Ru2CuSn (space group Ama2, orthorhombic) was studied in r²SCAN, where its net magnetic moment equals 0.00 μB/formula unit.
Within r2SCAN+rVV10, RuBi4Br2 (space group C2/m, monoclinic) is found to have a net magnetic moment of 0.00 μB/formula unit.
Within HSE, silver(I,III) oxide (space group P4_2/mmc, tetragonal) is found to have a net magnetic moment of 0.00 μB/formula unit.
Ni9Al2Ga (space group P4/mmm) was studied in GGA-PBEsol, where its net magnetic moment equals 2.04 μB/formula unit.
Within rev-vdW-DF2, (SO2)(SCl3)(SO3Cl) (space group P1, triclinic) is found to have a net magnetic moment of 0.00 μB/formula unit.
Within r²SCAN, CuVO3 (space group C2/m, monoclinic) is found to have a net magnetic moment of 0.00 μB/formula unit.
Within r²SCAN, BaMgNi4P4 (space group P4/mmm, tetragonal) is found to have a net magnetic moment of 0.00 μB/formula unit.
Within r2SCAN+U, Sr4NiRe2O12 (space group R-3m, rhombohedral) is found to have a net magnetic moment of 2.00 μB/formula unit.
Within GGA-PBEsol, ZrVGe (space group I4/mmm, tetragonal) is found to have a net magnetic moment of 0.00 μB/formula unit.
Within r²SCAN, Y5Pd14 (space group P4/m) is found to have a net magnetic moment of 0.00 μB/formula unit.
Ti3V3C4 (space group P3m1, trigonal) was studied in r²SCAN (remark: another spin order may be lower), where its net magnetic moment equals 1.06 μB/formula unit.
Within r²SCAN, Ba3Sc2O5Te (space group P4/mmm) is found to have a net magnetic moment of 0.00 μB/formula unit.
Ni2HfTe2 (space group R-3m, rhombohedral) was studied in r²SCAN, where its net magnetic moment equals 0.00 μB/formula unit.
Ca4Al2Si2O11 (space group R-3c) was studied in r²SCAN, where its net magnetic moment equals 0.00 μB/formula unit.
Cu2AlSe3 (space group Imm2, orthorhombic) was studied in r2SCAN+rVV10, where its net magnetic moment equals 0.00 μB/formula unit.
Within r2SCAN+rVV10, NH4H2PO4 (space group P212121) is found to have a net magnetic moment of 0.00 μB/formula unit.
Tl2UNpS6 (space group P2_1/c, monoclinic) was studied in r2SCAN+rVV10, where its net magnetic moment equals 3.0 μB/formula unit.
Within GGA-PBEsol, MnFeCo5Pd (space group P4/mmm, tetragonal) (remark: another spin order may be lower) is found to have a net magnetic moment of 10.72 μB/formula unit.
Within r2SCAN+rVV10, Li2MgAl4Te8 (space group C2) is found to have a net magnetic moment of 0.00 μB/formula unit.
Ga2IrO6 (space group P2_12_12, orthorhombic) was studied in r²SCAN, where its net magnetic moment equals 0.00 μB/formula unit.
Within r²SCAN, MnGa3 (space group P42/mnm) is found to have a net magnetic moment of 0.00 μB/formula unit.
Within AM05, Li2ScMnSe4 (space group P2/m, monoclinic) is found to have a net magnetic moment of 4.00 μB/formula unit.
Within r²SCAN, YSc6Zr (space group P-6m2, hexagonal) is found to have a net magnetic moment of 4.43 μB/formula unit.
V3Mn3Fe4Si2C2 (space group F-43m, cubic) was studied in r²SCAN, where its net magnetic moment equals 11.58 μB/formula unit.